Computed values

compound; space group; case; theory; chemical isomer shift of Ir relative to iridium metal [mm/s]
Ti5Rh4Ir; P4/mmm; 193Ir Mössbauer spectrum; DFT (r2SCAN); 1.35